formula; space group; functional; total magnetic moment [μB/formula unit]
rhombohedral BiAlO3; R3c; r2SCAN meta-GGA; 0.00